Calculations on the Al$_{0.1875}$Ga$_{0.8125}$As$_{0.25}$Sb$_{0.75}$/Al$_{0.5}$Ga$_{0.5}$As$_{0.8125}$Sb$_{0.1875}$ heterojunction (substrate: InP(001)) with HSE06 + spin-orbit coupling yield an E$_{c}$(Al$_{0.5}$Ga$_{0.5}$As$_{0.8125}$Sb$_{0.1875}$) - E$_{c}$(Al$_{0.1875}$Ga$_{0.8125}$As$_{0.25}$Sb$_{0.75}$) of -0.082 eV, an E$_{v}$(Al$_{0.1875}$Ga$_{0.8125}$As$_{0.25}$Sb$_{0.75}$) - E$_{v}$(Al$_{0.5}$Ga$_{0.5}$As$_{0.8125}$Sb$_{0.1875}$) of 0.537 eV, a computed band gap of Al$_{0.1875}$Ga$_{0.8125}$As$_{0.25}$Sb$_{0.75}$ of 0.905 eV and a computed band gap of Al$_{0.5}$Ga$_{0.5}$As$_{0.8125}$Sb$_{0.1875}$ of 1.360 eV. Calculations on the Ga$_{0.375}$In$_{0.625}$As/Ga$_{0.25}$In$_{0.75}$As heterojunction (substrate: InP(001)) with HSE06 + spin-orbit coupling yield an E$_{c}$(Ga0.25In0.75As) - E$_{c}$(Ga0.375In0.625As) of -0.055 eV, an E$_{v}$(Ga0.375In0.625As) - E$_{v}$(Ga0.25In0.75As) of -0.032 eV, a computed band gap of Ga0.375In0.625As of 0.536 eV and a computed band gap of Ga0.25In0.75As of 0.448 eV.